{"compound": "La2SnSe", "space_group": "I41/amd", "method": "r2SCAN+rVV10", "occupation n_5d per La atom": 2.0, "EF-referenced center of mass of the occupied La 5d partial DOS [eV]": -2.14, "occupation n_4f per La atom": 0.1, "EF-referenced center of mass of the occupied La 4f partial DOS [eV]": -1.49, "occupation n_5s per Sn atom": 1.3, "EF-referenced center of mass of the occupied Sn 5s partial DOS [eV]": -6.54}
{"compound": "Sc2Pd3Al9", "space_group": "C2/c", "method": "r2SCAN meta-GGA", "minimum palladium–aluminum bond distance d_min [Å]": 2.49, "minimum scandium–aluminum bond distance d_min [Å]": 2.95}
{"compound": "BiSnF5", "space_group": "Cm", "method": "r2SCAN meta-GGA", "average electron effective mass [m_e]": 1.10}
{"compound": "Mn2NbGa", "space_group": "P4/mmm", "method": "r2SCAN meta-GGA", "R at λ = 450 nm [%]": 53, "R at λ = 550 nm [%]": 51, "R at λ = 633 nm [%]": 55, "R at λ = 650 nm [%]": 56}
{"compound": "RbCuPaSe3", "space_group": "Cmcm", "method": "r2SCAN+rVV10 shifted to the HSE06 gap", "n(0)": 2.35, "optical permittivity ε_opt": 5.53, "index of refraction n for 589 nm light": 2.54, "long-wavelength Δn": 0.233, "birefringence at 589 nm": 0.374, "absorption threshold for vertical transitions at α = 1 μm⁻¹ [eV]": 2.21}
{"compound": "Tl3MnSb2S6", "space_group": "P-1", "method": "r2SCAN meta-GGA", "occupation n_6s per Tl atom": 1.8, "occupied Tl 6s band centre relative to the VBM [eV]": -4.75, "occupation n_6p per Tl atom": 1.0, "occupation n_3d per Mn atom": 5.2, "occupied Mn 3d band centre relative to the VBM [eV]": -3.28, "occupation n_5s per Sb atom": 1.8}
{"compound": "NiPt3", "space_group": "I4/mmm", "system": "(101) slab, terminated by half a layer of Ni, with Pt beneath", "method": "r2SCAN meta-GGA", "vertical relaxation of surface nickel (negative towards the centre of the slab) [Å]": -0.30}
{"compound": "PtAgAu2Sn6", "space_group": "P21/c", "method": "r2SCAN meta-GGA", "occupation n_5s per Sn atom": 1.6, "EF-referenced center of mass of the occupied Sn 5s partial DOS [eV]": -7.07, "occupation n_5p per Sn atom": 2.5, "EF-referenced center of mass of the occupied Sn 5p partial DOS [eV]": -3.28}